Compound, Symmetry, Case, Theory, Result
monoclinic K₂NaSbO₄, "P2/c, monoclinic", -, "r2SCAN, harmonic", "upper bound over lower bound of the lowest forbidden phonon frequency range (DFT-r2SCAN, 1 if there is none) 1; zero-point energy (r2SCAN) 54.9 meV per atom; r2SCAN vibrational entropy at 298 K 186.4 J/(mol K)"
(100) tetragonal YNiP₂ surface, "I4̄m2, tetragonal", 7.5 Å film, PBEsol+DMFT, Sommerfeld coefficient 4.788 mJ/(mol K²)